Calculated properties

Crystal & Symmetry & System & Method & Remark & Result \\
\hline
Ca₂CdSnBr₈ & P2/m, no. 10 & - & r2SCAN+rVV10 & - & hole mass along an axis tilted 8° from [10−1] 0.60 m_e; effective mass of holes in the b direction 0.90 m_e; hole mass along an axis tilted 11° from [101] 4.0 m_e \\
Rb₂PtTe₂ & Immm, no. 71 & mobile electrons & r2SCAN + SOC & The undoped crystal's own electrons and holes change the coefficient by 10 μV/K or more up to 10¹⁸ per cm³ at 900 K, and the second set's often at heavier doping and lower temperature too. Those values hang on the gap, and on giving electrons and holes the same relaxation time. r2SCAN usually makes a gap too narrow. HSE06 gives these bands a gap of 1.57 eV & Seebeck coefficient at 300 K and a carrier concentration of 1e+18 cm⁻³ -583 μV/K; Seebeck coefficient at 300 K and a carrier concentration of 1e+19 cm⁻³ -386 μV/K; Seebeck coefficient at 300 K and a carrier concentration of 1e+20 cm⁻³ -194 μV/K; Seebeck coefficient at 300 K and a carrier concentration of 1e+21 cm⁻³ -41 μV/K \\
(0001) Bi₃InTe₆ surface & R3m, no. 160 & - & band alignment in G0W0 (on r2SCAN's bands) & from the mean of two unlike faces & surface G₀W₀ ionization energy (IE) of the lowest-energy facet 5.79 eV; surface G0W0 electron affinity 5.25 eV \\
a-Hf₀.₅₃Si₀.₄₇O₂ & - & - & r2SCAN+rVV10 & a learned potential made the glass & Cahill minimum lattice thermal conductivity at 300 K 0.90 W/mK; high-temperature k_min from the Cahill model 0.99 W/mK; longitudinal acoustic velocity 4.68 km/s; shear-wave velocity VS 2.60 km/s \\
(10-12) Hf₂TiN surface & P6₃/mmc, no. 194 & - & r²SCAN & - & work function φ 3.85 eV \\
AgCl₃ & R-3m, no. 166 & - & evGW0@r2SCAN & - & calculated bandgap energy 2.53 eV \\
In₂SnGeTe₄ & P2/m, no. 10 & - & r²SCAN & - & lowest Γ-point phonon frequency excluding acoustic modes (imaginary reported as negative) 22.33 cm⁻¹ \\
Mg₈PtZn₂ & C2/m, no. 12 & - & r²SCAN & - & elastic constant C46 0.0 GPa \\
ordered W₀.₅Mo₀.₅Se₂ & P-3m1, no. 164 & V_Se center, Wyckoff position 2d (1/3, 2/3, 0.44), most favorable growth conditions for the defect & r2SCAN+rVV10 with HSE06 band edges & - & formation energy in the 0 charge state with the Fermi level at the valence band maximum 2.15 eV; formation energy in the -1 charge state with the Fermi level at the valence band maximum 3.04 eV \\
AgCd₂AlTe₄ & I-42m, no. 121 & Al_Cd center & r2SCAN+rVV10 with HSE06 band edges & - & donor level (+/0) above Ev 1.81 eV; donor level (+/0) below Ec 0.02 eV \\
YMg2Ru & Cmcm & - & r²SCAN & - & real part of the dielectric constant at a wavelength of 633 nm -2.0; ε″(633 nm) 18 \\
ZrMnAl & Amm2, no. 38 & - & r²SCAN & - & volume per atom 17.3 Å³ per atom \\